Computed values

MnInO₃ (space group Pnma, #62) by a test of r2SCAN+rVV10's magnetic order (no splitting calculated) -> HSE06 mean altermagnetic band splitting 0.000 eV
TaBr₂F₂ (space group Cmce, #64) by a study of an altermagnet's splitting in HSE06 (with r2SCAN+rVV10's k-mesh correction) -> HSE06 mean altermagnetic band splitting 0.008 eV